Computed values

crystal; symmetry; method; average LO phonon energy [meV]
SrCa2SbN; P4/mmm; r2SCAN; 35
zircon-type ScVO4; I41/amd; r2SCAN; 72
NbS2Cl2; C2/m; r²SCAN+rVV10 and r²SCAN; 34
YAsP4; P21/m; r2SCAN; 25
BaYCuTe3; Cmcm; r²SCAN+rVV10 and r²SCAN; 18